| crystal | space group | method | result | measured |
|---|---|---|---|---|
| cubic HgF2 | - | r2SCAN+rVV10 | volumetric mass density 9.42 g/cm³; decomposition energy ΔE_d (compound minus competing phases) 8 meV atom⁻¹; cohesive energy 2.49 eV atom⁻¹ | cohesive energy 2.25 eV per atom (heats of formation) |
| B2S2O9 | C2 | r2SCAN+D4 | V/N 10.6 Å^3/atom | - |